We ran r2SCAN+rVV10 on Ba$_{5}$Sn$_{2}$P$_{6}$ in Pbam and found that its VBM-referenced center of mass of the occupied P 3p partial DOS is -1.61 eV.
We ran r2SCAN+DMFT at 600 K with a fixed double counting, paramagnetic, with an assumed rate for phonons on Mn3As in Cmcm and found that its electrical resistivity at 600 K from dynamical mean-field theory is 231 μΩ·cm and its S (DMFT, 600 K) is -8.5 μV K⁻¹.
When CsRhH$_{4}$ in C2/c is calculated with r2SCAN, the electron effective mass is 0.64 m_0.
When Sr8RhZn2 in C2/m is calculated with r2SCAN+rVV10, the principal EFG component V$_{zz}$ at the Rh site is -2.19 ×10²¹ V/m², the electric field gradient asymmetry η at the rhodium nucleus is 0.03, the principal EFG component V$_{zz}$ at the Zn site is -4.08 ×10²¹ V/m², the electric field gradient asymmetry η at the zinc nucleus is 0.64, the Zn quadrupolar coupling magnitude is 12.0 MHz and the maximum zinc nuclear quadrupole resonance (NQR) frequency is 3.38 MHz.